formula; method; remark; Allen-Feldman thermal conductivity at 300 K [W/(m K)]; thermal diffusivity at 300 K [mm²/s]
amorphous Ge28Sb9Te63 (at.%); r2SCAN+rVV10; "a learned potential made the glass; this method failed its lab check; its conductivities tend to be low"; 0.143; 0.119
amorphous ZnO–SnO2–Ga2O3 (52.5 mol% ZnO, 38.3 mol% SnO2, 9.3 mol% Ga2O3); r2SCAN+rVV10; "a learned potential made the glass; this method failed its lab check; its conductivities tend to be low"; 0.801; 0.308